First-principles data

crystal	space group	method	result
Ag2InGa3	R-3m	DFT-r2SCAN	unit-cell volume (hexagonal axes) 682.6 Å³; number of atoms in the cell 36
galena (PbS)	-	DFT-r2SCAN	conventional cell volume 213.4 Å³; number of atoms in the cell 8; volume per atom 26.67 Å³
Ta3Ni4Si2	Cmcm	DFT-r2SCAN	cell volume V 922.3 Å³; number of atoms in the cell 72; volume per atom 12.81 Å³
CoNi6Ga	P-6m2	DFT-r2SCAN	unit cell volume (Z = 4) 346.6 Å³; volume per atom 10.83 Å³
orthorhombic BiSbSe3	-	r2SCAN+D4	unit-cell volume (Z = 4) 566.0 Å³
ScInS2	R3m	DFT (LDA)	unit-cell volume (hexagonal axes) 248.6 Å³; number of formula units Z 3; volume per atom 20.72 Å³
Sc3Sn	Pm-3m	DFT (LDA)	volume of the conventional unit cell 84.20 Å³; number of formula units Z 1
Li6Br2ICl3	P1	PET-OMat-S+D3(BJ) (machine-learned potential)	unit-cell volume (12 atoms) 272.1 Å³
Cs3RbAu2P2	Pm	DFT-PBEsol	unit-cell volume (8 atoms) 260.8 Å³
Al2TeSe4	I4/m	r2SCAN+rVV10	unit cell volume 361.9 Å³; number of atoms in the cell 14; volume per atom 25.85 Å³
CaCu9In2	P4/mbm	DFT-r2SCAN	unit-cell volume (Z = 2) 349.2 Å³
γ-MoC	P-6m2	DFT-r2SCAN	unit-cell volume (Z = 1) 20.78 Å³; volume per atom 10.39 Å³
Nb2C	P-3m1	TM	unit cell volume (Z = 1) 41.85 Å³; volume per atom 13.95 Å³
Li4VO2F3	C2/m	r2SCAN+U	volume of the unit cell (40 atoms) 338.4 Å³
Cs2MgCl4	I4/mmm	DFT-r2SCAN	unit cell volume (14 atoms) 439.4 Å³
LiTlUTe3	Cmcm	r2SCAN+rVV10	volume of the conventional unit cell 768.5 Å³; number of formula units Z 4